C8H8N2O (P-1) | r2SCAN+rVV10 | electron effective mass m* along a direction tilted 23° from the reciprocal axis b*: 1.4 m₀ | CB effective mass me* at 21° from the a* direction: 3.2 m₀ | effective mass of electrons at an angle of 13° to the crystallographic c axis: 7.9 m₀
CoPtCrO6 (C2/c) | r2SCAN+U | Vzz at the Co nucleus: 15.2 ×10²¹ V/m² | η of the EFG at Co: 0.13 | absolute value of eQV_zz/h at the cobalt nucleus: 155 MHz | highest NQR transition frequency for Co: 33.1 MHz | Vzz at the Cr nucleus: 3.87 ×10²¹ V/m² | η of the EFG at Cr: 0.04
vanadium platinum telluride (VPtTe4) (P-3m1) | LDA (VWN) | density of electronic states g(E) within roughly 0.2 eV on either side of the Fermi level: 0.636 states/eV per atom | electron spin polarization in an energy window around EF: 68.23 % | maximum local spin moment: 1.638 Bohr magnetons
NaAuBr4·2H2O (Pnma) | HSE06 hybrid DFT | calculated smallest direct gap: 1.90 eV | calculated band-gap energy (incl. SOC): 1.87 eV | calculated spin-orbit-corrected direct band-gap energy: 1.88 eV
Y2ScAu (Imm2) | r2SCAN meta-GGA | n(Y 4d) per atom summed over filled states: 2.2 | centroid of the occupied Y 4d PDOS (EF = 0): -1.37 eV | n(Sc 3d) per atom summed over filled states: 1.8 | centroid of the occupied Sc 3d PDOS (EF = 0): -1.08 eV | n(Au 5d) per atom summed over filled states: 9.5 | centroid of the occupied Au 5d PDOS (EF = 0): -5.13 eV
sodium cobalt silicide (Na2Co12Si7) (P-6) | r2SCAN+DMFT at 600 K with a fixed double counting, paramagnetic, with an assumed rate for phonons (remark: with mostly assumed scattering) | DMFT resistivity at 600 K: 183 μΩ-cm | DMFT Seebeck coefficient at 600 K: -12.6 μV/K
glassy Ge0.33Sb0.26Te0.3S0.11 | r2SCAN+rVV10 (remark: a learned potential made the glass) | harmonic heat capacity at 100 K: 0.191 kJ/(kg K) | harmonic heat capacity at 150 K: 0.221 kJ/(kg K) | harmonic heat capacity at 200 K: 0.234 kJ/(kg K) | harmonic heat capacity at 250 K: 0.241 kJ/(kg K) | harmonic heat capacity at room temperature: 0.246 kJ/(kg K) | harmonic heat capacity at 400 K: 0.250 kJ/(kg K)
ZnPdF5 (C2/c), (11-1) surface, ending in Zn over 2 F, from the bulk band edges | HSE06 hybrid DFT | E_vac − E_CBM: 6.49 eV
Cs2SrMnBr6 (P-3m1), neutral Br vacancy, 30-atom cell | r2SCAN meta-GGA (remark: doubtful: the run may have ended in a false, metastable or unconverged electronic or spin state) | cell spin magnetic moment: 14 Bohr magnetons | maximum local spin moment: 4.452 Bohr magnetons
intermetallic La4AgGa3 (P4/mmm) | r2SCAN meta-GGA | mean Bader basin volume V_Bader of La: 24.9 Å3 | mean Bader basin volume V_Bader of Ag: 28.8 Å3 | mean Bader basin volume V_Bader of Ga: 29.7 Å3
ReB3 (rhenium triboride) (P-6m2) | r2SCAN meta-GGA | atomic volume: 8.4 Å3/atom
cobalt tungsten antimonide (CoWSb2) (P6_3/mmc) | r2SCAN meta-GGA | calculated energy band gap: 0.00 eV
germanium-I, single point on the r2SCAN geometry | r2SCAN with independent particles and HSE06's gap (remark: at long wavelengths) | RI: 3.91 | birefringence Δn: 0.000; vs experimental value: refractive index 4 (rounded)
Al0.1875Ga0.8125N/In0.0625Al0.0625Ga0.875N heterojunction on Al0.1875Ga0.8125N(0001) | HSE06+SOC | band offset CBM(second layer) − CBM(first layer): -0.321 eV | calculated band gap Eg of the first layer: 3.60 eV | calculated band gap Eg of the second layer: 3.09 eV
TaMoVCrC2 (P4mm), +2% [110] uniaxial strain, lateral dimensions fixed | DFT (PBEsol) | lowest ω_opt(Γ) (< 0 if imaginary): 139.4 cm-1
Ba5GaSi2 (I4/mcm) | r2SCAN meta-GGA | number of electrons per f.u. not assigned to any atom: 0.03
intermetallic Y4RhAl (F-43m) | r2SCAN meta-GGA | single-axis rms displacement u_rms (Y, 0 K): 0.042 Å | single-axis rms displacement u_rms (Rh, 0 K): 0.042 Å | single-axis rms displacement u_rms (Al, 0 K): 0.059 Å
L21 Co2FeAl(110)/monoclinic NdSe2(100) | r2SCAN+rVV10 (remark: this method failed a lab check: work of separation) | interface separation energy: 1.59 J m⁻²
titanium tantalum germanide (Ti2Ta3Ge3) (P6_3/mcm) | r2SCAN meta-GGA | plasma frequency ωp: 2.86 eV | square root of the mean-square Fermi velocity: 2.34 ×10⁵ m/s | electrical resistivity times electron MFP: 16.1 ×10⁻¹⁶ Ω m² | ωp,min: 1.99 eV | ωp,max: 4.07 eV | ρλ along the most favorable axis: 9.31 ×10⁻¹⁶ Ω m²
WMo2S4Te2 (Cm), uniaxial [010] strain of +2% | HSE06+D3(BJ) | calculated smallest direct gap: 1.692 eV
BaNaAuF6 (C2) | HSE03 | lowest ω_opt(Γ) (< 0 if imaginary): 32.87 cm-1
Zn5InGe (P4/mmm) | HSE06 hybrid DFT | density of electronic states g(E) within roughly 0.2 eV on either side of the Fermi level: 0.238 states/eV per atom
DyCrO4 (dysprosium chromate(V)) (I4_122) | r2SCAN+U | mean Bader basin volume V_Bader of Dy: 12.8 Å3 | mean Bader basin volume V_Bader of Cr: 7.6 Å3 | mean Bader basin volume V_Bader of O: 14.6 Å3
Cu3Ge (tricopper germanide) (P6_3/mmc) | r2SCAN meta-GGA | theoretical density: 8.24 g/cc | E_hull (compound itself excluded from the hull): 92 meV/atom | energy of cohesion: 3.80 eV per atom | total DOS at the Fermi energy: 0.27 per eV per atom
Pd2OCl2 (palladium(II) oxide chloride) (I4_1/amd) | r2SCAN meta-GGA | Vzz at the O nucleus: -0.159 ×10²¹ V/m² | η of the EFG at O: 0.00 | absolute value of eQV_zz/h at the oxygen nucleus: 0.099 MHz | highest NQR transition frequency for O: 0.030 MHz | Vzz at the Cl nucleus: -18.0 ×10²¹ V/m² | η of the EFG at Cl: 0.01
intermetallic Sc4FePd2Zn (R-3m) | r2SCAN meta-GGA | K0: 110 GPa
YCuTeS (P2_1/c), S-on-Te antisite, growth conditions most conducive to defect formation | r2SCAN with HSE06 band edges | formation energy ΔEf with the Fermi level at the center of the bandgap: 0.44 eV
magnesium cadmium zinc sulfide (Mg2CdZnS4) (I-42m) | r2SCAN meta-GGA | largest electro-optic tensor element rij: 1.45 pm/V | maximum electro-optic figure of merit n³r: 14.1 pm/V | maximum electro-optic figure of merit n³r/ε (ε along the field): 1.89 pm/V
SrLaCuRuO6 (Pc) | r2SCAN meta-GGA (remark: elastically unstable) | theoretical density: 6.59 g/cc
intermetallic CaMg2Ru (Cmcm) | DFT (PBEsol) | heat of formation: 0.06 eV per atom
intermetallic Pd3PtIn4 (R-3m) | r2SCAN meta-GGA | N_4d(EF) of Pd in states/(eV·Pd atom): 0.20 | N_5d(EF) of Pt in states/(eV·Pt atom): 0.26 | N_5s(EF) of In in states/(eV·In atom): 0.077 | N_5p(EF) of In in states/(eV·In atom): 0.28
potassium silver hydride (KAgH2) (I-42d) | r2SCAN meta-GGA | average electron effective mass: 0.44 m₀